Computed values

| Compound | Symmetry | Method | Hole self-trapping energy [eV] | Depth of the self-trapped hole's level [eV] |
|---|---|---|---|---|
| Ge2 O6 Zr1 | P4_2/mnm | DFT (r2SCAN) | 0.347 | 1.62 |